Simulation summary

formula & symmetry & method & conventional cell volume [Å³] & number of atoms in the cell \\
\hline
Rh$_5$MnTi$_2$ & Pbam, #55 & r2SCAN & 224.8 & 16 \\